Within r²SCAN, Zr4SnAsN2 (space group P-6m2, #187) (remark: metallic, and in good metals electrons carry most of the heat) is found to have a ratio of bulk modulus to shear modulus of 1.80, a longitudinal sound velocity vL of 6.17 km/s, a transverse wave speed cT of 3.49 km/s, a vm of 3.88 km/s, a Debye temperature of 452 K and a κL,min of 1.1 W m-1 K-1.
Within r²SCAN, LaPd3Ge (space group Cmcm, #63) (remark: metallic, and in good metals electrons carry most of the heat) is found to have a ratio of bulk modulus to shear modulus of 3.71, a longitudinal sound velocity vL of 4.24 km/s, a transverse wave speed cT of 1.89 km/s, a vm of 2.13 km/s, a Debye temperature of 236 K and a κL,min of 0.62 W m-1 K-1.
Y2RuAg (space group P4/mmm, #123) was studied in r²SCAN (remark: metallic, and in good metals electrons carry most of the heat), where its ratio of bulk modulus to shear modulus equals 2.39, its longitudinal sound velocity vL equals 4.27 km/s, its transverse wave speed cT equals 2.21 km/s, its vm equals 2.47 km/s, its Debye temperature equals 264 K and its κL,min equals 0.62 W m-1 K-1.
Within r²SCAN, Ti2Pt2Zn (space group P4/mbm) (remark: metallic, and in good metals electrons carry most of the heat) is found to have a ratio of bulk modulus to shear modulus of 3.32, a longitudinal sound velocity vL of 4.62 km/s, a transverse wave speed cT of 2.14 km/s, a vm of 2.41 km/s, a Debye temperature of 284 K and a κL,min of 0.77 W m-1 K-1.
Within r²SCAN, SrNiIO6 (space group C2, #5) is found to have a ratio of bulk modulus to shear modulus of 2.14, a longitudinal sound velocity vL of 5.73 km/s, a transverse wave speed cT of 3.08 km/s, a vm of 3.44 km/s, a Debye temperature of 431 K and a κL,min of 1.2 W m-1 K-1.
Y5ScN6 (space group C2/m, #12) was studied in r²SCAN, where its ratio of bulk modulus to shear modulus equals 1.33, its longitudinal sound velocity vL equals 7.89 km/s, its transverse wave speed cT equals 4.83 km/s, its vm equals 5.34 km/s, its Debye temperature equals 657 K and its κL,min equals 1.7 W m-1 K-1.
HfZrNi (space group Fmmm) was studied in r²SCAN (remark: metallic, and in good metals electrons carry most of the heat), where its ratio of bulk modulus to shear modulus equals 4.78, its longitudinal sound velocity vL equals 4.09 km/s, its transverse wave speed cT equals 1.66 km/s, its vm equals 1.87 km/s, its Debye temperature equals 213 K and its κL,min equals 0.60 W m-1 K-1.
Within r²SCAN, MgCu4Ga (space group F-43m, #216) (remark: metallic, and in good metals electrons carry most of the heat) is found to have a ratio of bulk modulus to shear modulus of 3.39, a longitudinal sound velocity vL of 4.78 km/s, a transverse wave speed cT of 2.20 km/s, a vm of 2.48 km/s, a Debye temperature of 311 K and a κL,min of 0.91 W m-1 K-1.
Within r²SCAN, CaIrPtGa2 (space group P4/nmm, #129) (remark: metallic, and in good metals electrons carry most of the heat) is found to have a ratio of bulk modulus to shear modulus of 3.69, a longitudinal sound velocity vL of 4.10 km/s, a transverse wave speed cT of 1.83 km/s, a vm of 2.07 km/s, a Debye temperature of 234 K and a κL,min of 0.62 W m-1 K-1.
Within r²SCAN+U, Ba2V3F12 (space group P-1, #2) is found to have a ratio of bulk modulus to shear modulus of 2.17, a longitudinal sound velocity vL of 4.44 km/s, a transverse wave speed cT of 2.37 km/s, a vm of 2.65 km/s, a Debye temperature of 329 K and a κL,min of 0.89 W m-1 K-1.
Within r²SCAN, BiTiRuO6 (space group P312, #149) is found to have a ratio of bulk modulus to shear modulus of 2.22, a longitudinal sound velocity vL of 5.99 km/s, a transverse wave speed cT of 3.18 km/s, a vm of 3.55 km/s, a Debye temperature of 454 K and a κL,min of 1.3 W m-1 K-1.
Within r²SCAN, La8PtGa2 (space group C2/m, #12) (remark: metallic, and in good metals electrons carry most of the heat) is found to have a ratio of bulk modulus to shear modulus of 2.74, a longitudinal sound velocity vL of 2.91 km/s, a transverse wave speed cT of 1.44 km/s, a vm of 1.62 km/s, a Debye temperature of 154 K and a κL,min of 0.33 W m-1 K-1.